r2SCAN with HSE06 band edges gives Sc$_{4}$In$_{2}$O$_{9}$ in P$\bar{3}$c1, trigonal a n type limit below conduction band of 1.04 eV.